First-principles data

* tetragonal Ta₅Mo₄Pt (#123): r2SCAN bandgap calculated with spin–orbit coupling (SOC) 0.00 eV
* La2Pd4InSb3 (P-4m2): HSE06 bandgap calculated with spin–orbit coupling (SOC) 0.00 eV
* monoclinic Mg₃AuBi (#11): HSE06 bandgap calculated with spin–orbit coupling (SOC) 0.00 eV
* Sc₂Te₂.₆₈₈S₀.₃₁₂ (#70), random-alloy phase: HSE06 bandgap calculated with spin–orbit coupling (SOC) 0.38 eV, calculated band-gap bowing 0.84 eV, Eg bowing b including spin-orbit effects 0.90 eV
* trigonal BaGaSn (#156): r2SCAN bandgap calculated with spin–orbit coupling (SOC) 0.00 eV
* Sr2Au3InAl4 (P-4m2): r2SCAN bandgap calculated with spin–orbit coupling (SOC) 0.00 eV
* monoclinic LaRh₃Bi₂ (#11): r2SCAN bandgap calculated with spin–orbit coupling (SOC) 0.00 eV
* tetragonal YNiSn₃ (#107): r2SCAN bandgap calculated with spin–orbit coupling (SOC) 0.00 eV
* cubic ZrPtCu₄ (#216): r2SCAN bandgap calculated with spin–orbit coupling (SOC) 0.00 eV
* hexagonal Mg₅Au₃Sn (#193): r2SCAN bandgap calculated with spin–orbit coupling (SOC) 0.00 eV
* orthorhombic Rb₂Np₂Se₅ (#64): r²SCAN+rVV10 bandgap calculated with spin–orbit coupling (SOC) 0.00 eV
* LuNb₀.₂₅Ta₀.₇₅O₄ (#15), random-alloy phase: HSE06 bandgap calculated with spin–orbit coupling (SOC) 5.31 eV